Within DFT-r2SCAN, Mg6PdSn2 (P-62m) is found to have a theoretical Eg (with SOC) of 0.00 eV. InAsO3 (Pnma) was studied in DFT-r2SCAN, where its As 4p electron count per atom (filled states) equals 1.7, its band center ε_4p − E_VBM of occupied As states equals -4.18 eV, its O 2p electron count per atom (filled states) equals 4.9 and its band center ε_2p − E_VBM of occupied O states equals -3.65 eV. Within r²SCAN with HSE06 band edges, a nitrogen vacancy (V_N) in Ca₄MgSi₂N₆ (Fddd) (site 16f at 0.12 0.49 0.12) is found to have a ZPL position for hole capture by a center of charge 0 of 2.66 eV, a dFC (hole capture, initial charge state 0) of 0.84 eV, an avg. phonon energy (h⁺ capture at q = 0) of 57 meV, a lower bound on the Huang–Rhys factor S for hole capture in charge state 0 of 14.9, a classical activation energy for non-radiative capture of a hole by the defect with charge 0 of 0.98 eV and an emission peak energy for radiative hole capture in charge state 0 of 1.82 eV. Nb₆InSb (Pm-3) was studied in DFT-r2SCAN, where its stiffness coefficient c11 equals 276 GPa and its stiffness coefficient c44 equals 31.8 GPa. Within r²SCAN+U, MnTi₃Sb₂(PO₄)₆ (P1) is found to have an avg. Bader charge (Mn) of 1.60 e, an avg. Bader charge (Ti) of 2.29 e, an avg. Bader charge (Sb) of 2.09 e, an avg. Bader charge (P) of 3.89 e and an avg. Bader charge (O) of -1.50 e. Within r²SCAN+rVV10, amorphous HfO₂-La₂O₃-SiO₂ (molar ratio 70.6:17.6:11.8) (remark: a learned potential made the glass) is found to have a mass per unit volume of 7.75 g/cm3. Hf₂FePt (P4/mmm) was studied in DFT-r2SCAN, where its bare conduction-electron plasma energy Ep equals 5.33 eV, its minimum unscreened ħω_p over polarizations equals 4.73 eV, its lowest plasmon frequency equals 13.39 eV, its solar absorptance of an opaque sample equals 43 %, its daylight transmittance of a 10 nm film equals 27 % and its hyperbolic spectral bandwidth Δ(ħω) equals 0.00 eV. N-type carriers in langasite-type Ba₃Zn₃(TeO₆)(PO₄)₂ was studied in r²SCAN + SOC, where its thermoelectric power (TEP) at 900 K with doping of 1e+18 per cubic centimetre equals -555 μV K⁻¹, its thermoelectric power (TEP) at 900 K with doping of 1e+19 per cubic centimetre equals -358 μV K⁻¹, its thermoelectric power (TEP) at 900 K with doping of 1e+20 per cubic centimetre equals -172 μV K⁻¹ and its thermoelectric power (TEP) at 900 K with doping of 1e+21 per cubic centimetre equals -35 μV K⁻¹. Y₃CuGeSe₇ (P6₃) was studied in DFT-r2SCAN, where its phonon cut-off frequency ν_max equals 303 cm⁻¹, its maximum longitudinal phonon frequency at the Gamma point equals 303 cm⁻¹, its average phonon frequency equals 145 cm⁻¹, its θD (from mean phonon frequency) equals 278 K, its width of the largest phonon bandgap equals 31 cm⁻¹ and its phonon zero-point energy EZP equals 26.9 meV/atom. A nitrogen-for-oxygen substitution (N_O) in H-type lanthanum disilicate (site 2i at 0.3 0.9 0.98) was studied in r²SCAN with HSE06 band edges, where its ZPL (e⁻ capture at q = 0) equals 4.66 eV, its relaxation energy for electron capture in charge state 0 equals 1.42 eV, its average phonon energy ⟨ħω⟩ for electron trapping at a defect of charge 0 equals 72 meV, its lower limit of the Huang-Rhys parameter for electron capture at q = 0 equals 19.6 and its peak emission energy Eem for electron capture at charge 0 (if radiative) equals 3.24 eV. Within DFT-r2SCAN, YCuF₅ (C2/c) is found to have a K0 of 84 GPa. HfNiPb (Pnma) was studied in PET-OMat-S (machine-learned potential), where its K0 equals 76 GPa. IrNiCu (P3m1) (on the lattice of CoNiCu) was studied in DFT-HSE06, where its near-Fermi-level density of states (DOS, window half-width ≈ 0.2 eV) equals 0.364 states/eV per atom, its degree of spin polarisation around EF equals 6.36 % and its maximum site-projected spin moment equals 1.028 Bohr magnetons. Within r²SCAN+U+rVV10 shifted to the HSE06 gap, C₄H₈N₂NiO₆ (P2₁/c) is found to have a b-axis refractive index at 589 nm of 1.53, a refractive index for 589 nm light polarised at an angle of 29° to the a-axis of 1.58 and an index of refraction at 589 nm for light polarized 57° from the c-axis of 1.64. RbTlThBr6 (P-31c) was studied in r²SCAN+rVV10, where its Th 5f electron count per atom (filled states) equals 0.6, its band center ε_5f − E_VBM of occupied Th states equals -1.13 eV, its Br 4p electron count per atom (filled states) equals 5.4 and its band center ε_4p − E_VBM of occupied Br states equals -1.44 eV. TiCoSn (Pnma) was studied in DFT-r2SCAN, where its average spin moment per Co atom including induced moments equals 1.26 Bohr magnetons.